At the DFT-r2SCAN level, Pd4Pt4Al in I4/mmm shows an interband ε2 (0.5 eV) of 131, an interband ε2 (0.75 eV) of 71, an interband ε2 (1 eV) of 50, an interband ε2 (1.25 eV) of 37, an interband ε2 (1.5 eV) of 27 and an interband ε2 (2 eV) of 17.
At the r2SCAN+rVV10 level, Pnma NiGe(001) on I-42m Zr3GeO8(001) (remark: this method failed a lab check: work of separation) shows a work of separation of 0.95 J/m².
At the DFT-r2SCAN level, NiCr3V4 in Pmmm shows a field gradient Vzz (Ni) of 2.42 ×10²¹ V/m², a field gradient's asymmetry (Ni) of 0.35, a quadrupole coupling size (Ni) of 9.47 MHz and a highest NQR line (Ni) of 4.83 MHz.
At the r2SCAN+rVV10 level, BiLa3Te2 in Immm shows a colour CIELAB (L*) of 58, a colour CIELAB (a*) of 2, a colour CIELAB (b*) of -5 and a colour CIELAB (C*) of 5.
At the MACE-MPA-0 (machine-learned potential) level, Pd6RuZn in P4/mmm shows a lowest optical phonon at the zone centre (negative if imaginary) of 97.64 cm⁻¹.
According to Meep, on r2SCAN+U with the gap of HSE06, Cu2VO7As in Cc (gap: HSE06, wavelength: 319, period: 87, width: 26, height: 131) has a wire-grid extinction ratio at 319 nm of 1.5 dB and a wire-grid transmittance at 319 nm of 92 %.
According to DFT-HSE06, La4CeP5 in I4/m has a sizes of the largest moments within atomic spheres (Ce) of 0.99 μB.
At the r2SCAN+rVV10 level, the rhombohedral Sb(0001)/cubic PbSe(111) interface (remark: this method failed a lab check: work of separation) shows a work of separation of 0.41 J/m².